## NiPtF$_6$ in R$\bar{3}$
PET-OMat-S (machine-learned potential) results
conventional cell volume (hexagonal axes, 24 atoms): 306.1 Å³

## Ge$_7$Si$_3$ in R3m
GGA-PBEsol results
conventional cell volume (hexagonal axes): 663.7 Å³
number of formula units Z: 3

## Pd$_5$SnTe$_2$ in I4/mmm
r²SCAN results
conventional cell volume (Z = 2): 327.0 Å³

## HfTi$_2$Pt$_4$Sb$_4$ in Aem2
PET-OMat-S (machine-learned potential) results
conventional cell volume: 979.3 Å³
number of formula units Z: 4